First-principles data

Task: estimate the PBEsol+DMFT result for tetragonal V2PdLi (space group P4/mmm, #123).
Answer: electronic heat capacity coefficient γ 15.184 mJ/(mol K²)

Task: estimate the PBEsol+DMFT result for a rhombohedral In2AuCoSb2(11-20) slab (space group R-3m, #166) (slab thickness = 4.4 Å).
Answer: electronic heat capacity coefficient γ 9.360 mJ/(mol K²)

Task: estimate the PBEsol+DMFT result for tetragonal Fe4NiAl5 (space group P4/mmm, #123).
Answer: electronic heat capacity coefficient γ 41.30 mJ/(mol K²)

Task: estimate the r²SCAN result for rhombohedral Pr2Fe17N3 (space group R-3m, #166).
Answer: energy above hull 90 meV/atom, states at Fermi level 0.34 per eV per atom, unenhanced Sommerfeld coefficient 17.8 mJ/(mol K²), density 7.45 g/cm³ and net moment without 4f moments 44.92 μB per formula unit